{"compound": "Ti5AgSb3", "space_group": "P63/mcm", "method": "r2SCAN meta-GGA", "per-atom electron population of the occupied Ti(3d) states": 3.1, "barycentre of the filled part of the Ti 3d band referenced to the Fermi energy [eV]": -1.65, "per-atom electron population of the occupied Ag(4d) states": 9.7, "barycentre of the filled part of the Ag 4d band referenced to the Fermi energy [eV]": -5.63, "per-atom electron population of the occupied Sb(5s) states": 1.5, "barycentre of the filled part of the Sb 5s band referenced to the Fermi energy [eV]": -10.54}
{"compound": "UTcS₃", "space_group": "Pnma, no. 62", "method": "r2SCAN meta-GGA", "per-atom electron population of the occupied U(6d) states": 2.4, "per-atom electron population of the occupied U(5f) states": 3.0, "barycentre of the filled part of the U 5f band referenced to the Fermi energy [eV]": -0.88, "per-atom electron population of the occupied Tc(4d) states": 5.9, "barycentre of the filled part of the Tc 4d band referenced to the Fermi energy [eV]": -2.35, "per-atom electron population of the occupied S(3p) states": 4.4}